Calculated properties

We ran r2SCAN on tetragonal BaAgSn₃ (space group I4mm, tetragonal) and found that its mean atoms-in-molecules (AIM) charge on Ba is 1.30 e, its mean atoms-in-molecules (AIM) charge on Ag is -0.52 e and its mean atoms-in-molecules (AIM) charge on Sn is -0.26 e.

When monoclinic AgBiO₃ (space group C2/m, monoclinic) is calculated with r2SCAN, the mean atoms-in-molecules (AIM) charge on Ag is 0.73 e, the mean atoms-in-molecules (AIM) charge on Bi is 2.51 e and the mean atoms-in-molecules (AIM) charge on O is -1.08 e.